| Formula | Symmetry | Method | Result |
|---|---|---|---|
| BaGe2As2 | P42mc | self-consistent phonons (a learned potential corrected by r2SCAN+rVV10, on DFT's structure as the potential relaxed it when warm) | lowest temperature of dynamical stability from SCPH with an r2SCAN-corrected MLIP 0.0 K; static frequency of the softest cell-doubling mode at 600 K (SCPH, r2SCAN-corrected potential) 31 cm-1; static frequency of the lowest Γ-point optical phonon at 600 K from SCPH with an r2SCAN-corrected potential 48 cm-1; SCPH static frequency of the lowest Γ-point optical mode (if polar) at 600 K with an r2SCAN-corrected MLIP 48 cm-1; static frequency of the softest supercell mode at 600 K from SCPH with an r2SCAN-corrected MLIP 31 cm-1; vibrational entropy at 600 K from SCPH with an r2SCAN-corrected machine-learning potential 275.5 J/(mol K) |
| Ba3Al3SiGe2H3 | R3 | DFT-PBEsol | mean high-frequency relative permittivity 15.27; mean coefficient of linear thermal expansion at room temperature 12.20 ppm/°C; mean Gruneisen parameter ⟨γ⟩ (300 K) 1.170; C_p at room temperature 227.4 J/(mol K); entropy at 298.15 K 312.7 J/(mol K); long-wavelength index of refraction (isotropic average) 3.907 |